Calculated properties

## anti-ThCr2Si2-type BiEr$_{2}$O$_{2}$ (I4/mmm, #139), (101) slab
r²SCAN results
E$_{vac}$ − E$_{F}$: 4.01 eV

## V$_{2}$K$_{2}$Rb$_{2}$O$_{7}$ (C2/m, #12)
r2SCAN shifted to the HSE06 gap results
long-wavelength refractive index: 1.76
electronic part of the relative permittivity (ε$_{el}$): 3.09
refractive index n (λ = 589 nm): 1.79
long-wavelength birefringence: 0.105
Δn at 589 nm: 0.110
ν$_{d}$: 30

## ScV2O6 (Cm)
r2SCAN+U results
enthalpy of formation: -2.81 eV atom⁻¹

## BaMg5Bi4 (P-3m1)
r2SCAN+rVV10 results
K$_{0}$: 39 GPa